{"compound": "Ca2Al2SiO6(OH)2", "space_group": "I-42m", "method": "DFT-r2SCAN", "incompressibility [GPa]": 98}
{"compound": "Ba4ZnScOsMoO12", "space_group": "Pmmn", "method": "r2SCAN+U+rVV10", "incompressibility [GPa]": 157}